PbCd3Se2Te2 [Cm], on the lattice of PbGe3Se2Te2 by PET-OMat-S (machine-learned potential) (remark: without LO-TO splitting) → top zone-centre optical mode 155 cm⁻¹
C10H10Cl4N2Pt [C2/m], at 6 GPa by r2SCAN+D3(BJ) (remark: without LO-TO splitting) → top zone-centre optical mode 3286 cm⁻¹
ScTe₂ [Immm, No. 71] by SevenNet-l3i5 (machine-learned potential) (remark: without LO-TO splitting) → top zone-centre optical mode 221 cm⁻¹
AsNbP [P4/nmm, No. 129] by GGA-PBEsol (remark: without LO-TO splitting) → top zone-centre optical mode 362 cm⁻¹
Pt₂RhSn₂ [P3̄m1, No. 164] by GGA-PBEsol (remark: without LO-TO splitting) → top zone-centre optical mode 195 cm⁻¹
K₃LuO₈Ta₂ [P3̄m1, No. 164] by r2SCAN+D3(BJ)-ATM (remark: without LO-TO splitting) → top zone-centre optical mode 926 cm⁻¹
BiTeY₂ [R3̄m, No. 166] by GGA-PBEsol (remark: without LO-TO splitting) → top zone-centre optical mode 167 cm⁻¹
CaCo₃O₁₄P₄ [P2₁/c, No. 14] by r2SCAN+U (remark: without LO-TO splitting) → top zone-centre optical mode 1211 cm⁻¹
BaLi₂Se₄Si [I4̄2m, No. 121] by r2SCAN+rVV10 (remark: without LO-TO splitting) → top zone-centre optical mode 416 cm⁻¹
BaCdO₆Se₂ [R3̄, No. 148] by GGA-PBEsol (remark: without LO-TO splitting) → top zone-centre optical mode 769 cm⁻¹
O₂SnV [R3̄m, No. 166] by GGA-PBEsol (remark: without LO-TO splitting) → top zone-centre optical mode 490 cm⁻¹
HgPbSe₂Te₂Zn₂ [Cm, No. 8] by HSE (remark: without LO-TO splitting) → top zone-centre optical mode 208 cm⁻¹
diamond (carbon), +1.2% uniaxial strain along [111] by GGA-PBEsol (remark: without LO-TO splitting) → top zone-centre optical mode 1303 cm⁻¹ [measured: unstrained C (diamond, Fd-3m): highest zone-centre phonon = 1332 cm⁻¹ (single crystal, T2g, Raman)]
Cd₂P₃SbSn₂ [C2, No. 5], +3% biaxial strain in the (010) plane by r²SCAN (remark: without LO-TO splitting) → top zone-centre optical mode 312 cm⁻¹
fluorite-type PtSn₂, -1% biaxial strain in the (111) plane by optB88-vdW (remark: without LO-TO splitting) → top zone-centre optical mode 132 cm⁻¹
Hf2Sn [I4/mcm] by GGA-PBEsol (remark: without LO-TO splitting) → top zone-centre optical mode 256 cm⁻¹
PbSeTeZn [P3m1, No. 156] by SevenNet-l3i5 (machine-learned potential) (remark: without LO-TO splitting) → top zone-centre optical mode 180 cm⁻¹
magnesium acetylide [C2/m, No. 12] by GGA-PBEsol (remark: without LO-TO splitting) → top zone-centre optical mode 1895 cm⁻¹
cesium perchlorate [Pnma, No. 62] by r²SCAN (remark: without LO-TO splitting) → top zone-centre optical mode 1181 cm⁻¹
CdCu₃MgSn [P6₃mc, No. 186] by GGA-PBEsol (remark: without LO-TO splitting) → top zone-centre optical mode 266 cm⁻¹
Bi₂CaCs₂Mg [P4̄m2, No. 115] by r²SCAN (remark: without LO-TO splitting) → top zone-centre optical mode 203 cm⁻¹
AlIn₂N₄Sc [Amm2, No. 38], at 4 GPa by r²SCAN (remark: without LO-TO splitting) → top zone-centre optical mode 675 cm⁻¹
AgGe₂PtSr [I4̄m2, No. 119] by r²SCAN (remark: without LO-TO splitting) → top zone-centre optical mode 201 cm⁻¹
spessartine (Al₂Mn₃O₁₂Si₃) by r2SCAN+U (remark: without LO-TO splitting) → top zone-centre optical mode 1030 cm⁻¹
wurtzite beryllium sulphide [P6₃mc, No. 186] by r²SCAN (remark: without LO-TO splitting) → top zone-centre optical mode 610 cm⁻¹
AlAuNb [I4mm, No. 107] by MACE-MPA-0 (machine-learned potential) (remark: without LO-TO splitting) → top zone-centre optical mode 302 cm⁻¹
IrO₆RhSr [P312, No. 149] by r²SCAN (remark: without LO-TO splitting) → top zone-centre optical mode 666 cm⁻¹
K₂NbS₄V [P6̄m2, No. 187] by SevenNet-0 (machine-learned potential) (remark: without LO-TO splitting) → top zone-centre optical mode 381 cm⁻¹
CsO₄Rb₂Re [I4̄, No. 82], +2.4% biaxial strain in the (001) plane by GGA-PBEsol (remark: without LO-TO splitting) → top zone-centre optical mode 838 cm⁻¹
AlTi₃Zn₂ [P4/mmm, No. 123] by PET-OMat-S (machine-learned potential) (remark: without LO-TO splitting) → top zone-centre optical mode 295 cm⁻¹
AlAsInP [Pmm2, No. 25] by r²SCAN (remark: without LO-TO splitting) → top zone-centre optical mode 400 cm⁻¹
Ba₃S₇Ti₂ [I4/mmm, No. 139] by r²SCAN (remark: has imaginary modes; without LO-TO splitting) → top zone-centre optical mode 334 cm⁻¹